Computed values

1. Cs4Au2HBr (#10): r2SCAN+rVV10 average atomic basin volume of cesium from Bader analysis 41.5 Å3, average atomic basin volume of gold from Bader analysis 50.7 Å3, average atomic basin volume of hydrogen from Bader analysis 25.9 Å3, average atomic basin volume of bromine from Bader analysis 45.9 Å3
2. Rb2KUF6 (P21/c): r2SCAN+U average atomic basin volume of rubidium from Bader analysis 27.3 Å3, average atomic basin volume of potassium from Bader analysis 19.6 Å3, average atomic basin volume of uranium from Bader analysis 20.4 Å3, average atomic basin volume of fluorine from Bader analysis 19.0 Å3
3. TaPd5 (#65): r2SCAN meta-GGA average atomic basin volume of tantalum from Bader analysis 12.6 Å3, average atomic basin volume of palladium from Bader analysis 15.7 Å3
4. Hf2Ni3Zn2 (#166): r2SCAN meta-GGA average atomic basin volume of hafnium from Bader analysis 13.8 Å3, average atomic basin volume of nickel from Bader analysis 15.2 Å3, average atomic basin volume of zinc from Bader analysis 15.3 Å3